r2SCAN+rVV10 run on NbSe2(0001) grown on SrMg2Bi2(0001) finished: shortest interfacial contact distance = 2.63 Å
r2SCAN+rVV10 run on Pd7Se4(100) grown on hexagonal GaN(11-20) finished: shortest interfacial contact distance = 2.11 Å
r2SCAN+rVV10 run on Fm-3m YP(100) on Fm-3m CeO2(110) finished: shortest interfacial contact distance = 2.18 Å, interface dipole potential step ΔV = 0.66 eV
r2SCAN+rVV10 run on Lu(0001) grown on hexagonal MoS2(0001), lattice match 2 finished: shortest interfacial contact distance = 2.56 Å, interface dipole potential step ΔV = -1.46 eV
r2SCAN+rVV10 run on Mo2C(010) grown on Na3OCl(100) finished: shortest interfacial contact distance = 1.95 Å, interface dipole potential step ΔV = 2.33 eV
r2SCAN+rVV10 run on Ag(111) grown on BaNiO3(10-10) finished: shortest interfacial contact distance = 2.38 Å, interface dipole potential step ΔV = 2.03 eV
r2SCAN+rVV10 run on AuZn(100) grown on ZnSnO3(11-20) finished: shortest interfacial contact distance = 1.92 Å, interface dipole potential step ΔV = -1.10 eV
r2SCAN+rVV10 run on V2AlC(10-10) grown on CdZnTe2(100) [zincblende (110)] finished: shortest interfacial contact distance = 2.43 Å, interface dipole potential step ΔV = -0.12 eV
r2SCAN+rVV10 run on TaO2(110) grown on tetragonal GeO2(100) finished: shortest interfacial contact distance = 1.85 Å, interface dipole potential step ΔV = -1.05 eV
r2SCAN+rVV10 run on Ti4O5(101) grown on Ag3AsS4(010) finished: shortest interfacial contact distance = 2.28 Å, interface dipole potential step ΔV = -2.45 eV
r2SCAN+rVV10 run on C2/m TaAs2(20-1) on F-43m BeTe(110) finished: shortest interfacial contact distance = 2.25 Å, interface dipole potential step ΔV = 0.812 eV
r2SCAN+rVV10 run on Ta4N5(100) grown on InGaSb2(001) [zincblende (100)] finished: shortest interfacial contact distance = 2.85 Å, interface dipole potential step ΔV = -0.57 eV
r2SCAN+rVV10 run on Fm-3m Au(111) on I-42d CuAlS2(110), fit 2 finished: shortest interfacial contact distance = 2.47 Å, interface dipole potential step ΔV = 0.0362 eV
r2SCAN+rVV10 run on BaAu2P4(001) grown on cubic ZnS(110) finished: shortest interfacial contact distance = 2.21 Å
r2SCAN+rVV10 run on Pnma ZrPtGe(100) on I4/mmm Sr3Ti2O7(001) finished: shortest interfacial contact distance = 2.02 Å, interface dipole potential step ΔV = 2.36 eV
r2SCAN+rVV10 run on Zr3Te(100) grown on MgO(100) finished: shortest interfacial contact distance = 2.22 Å
r2SCAN+rVV10 run on PdSb2(110) grown on RbO(011) finished: shortest interfacial contact distance = 3.37 Å, interface dipole potential step ΔV = 2.79 eV
r2SCAN+rVV10 run on HoMg(100) grown on AlGaN2(100) [wurtzite (11-20)] finished: shortest interfacial contact distance = 2.14 Å, interface dipole potential step ΔV = -1.68 eV
r2SCAN+rVV10 run on LaCd(111) grown on InSe(0001) (P63/mmc) finished: shortest interfacial contact distance = 2.82 Å, interface dipole potential step ΔV = -2.94 eV
r2SCAN+rVV10 run on Ta2Ni(101) grown on Sb2S3(101) finished: shortest interfacial contact distance = 2.25 Å, interface dipole potential step ΔV = -0.79 eV
r2SCAN+rVV10 run on TaN(11-20) (P-62m) grown on KZnF3(100) finished: shortest interfacial contact distance = 2.01 Å
r2SCAN+rVV10 run on Nb5N6(0001) grown on PbTe(111), lattice match 2 finished: shortest interfacial contact distance = 2.50 Å, interface dipole potential step ΔV = 0.178 eV
r2SCAN+rVV10 run on Mo2N(001) grown on SrHfO3(010) finished: shortest interfacial contact distance = 2.15 Å, interface dipole potential step ΔV = 1.04 eV
r2SCAN+rVV10 run on K(110) grown on CoSb3(110) finished: shortest interfacial contact distance = 3.20 Å
r2SCAN+rVV10 run on Fm-3m CoSi2(110) on Pn-3m SiC2N4(110) finished: shortest interfacial contact distance = 1.90 Å, interface dipole potential step ΔV = 0.33 eV
r2SCAN+rVV10 run on Pm-3m Ti3AlN(100) on Pnma SrSnO3(010) finished: shortest interfacial contact distance = 2.06 Å, interface dipole potential step ΔV = -0.00726 eV
r2SCAN+rVV10 run on Nb2Se3(10-1) grown on Rh2O3(001) finished: shortest interfacial contact distance = 1.97 Å, interface dipole potential step ΔV = -0.95 eV
r2SCAN+rVV10 run on Pt2Si(100) grown on AgIn5Se8(001) finished: shortest interfacial contact distance = 2.68 Å, interface dipole potential step ΔV = 0.53 eV
r2SCAN+rVV10 run on TaN(10-10) (P-62m) grown on rhombohedral Ga2O3(0001) finished: shortest interfacial contact distance = 1.93 Å, interface dipole potential step ΔV = 0.09 eV
r2SCAN+rVV10 run on cubic TaN(100) grown on KMgF3(100) finished: shortest interfacial contact distance = 2.11 Å, interface dipole potential step ΔV = 1.36 eV
r2SCAN+rVV10 run on Fd-3m Fe3O4(110) on F-43m InP(110) finished: shortest interfacial contact distance = 2.22 Å, interface dipole potential step ΔV = 0.14 eV
r2SCAN+rVV10 run on tetragonal MoO2(001) grown on Sb2TeSe2(0001) finished: shortest interfacial contact distance = 2.86 Å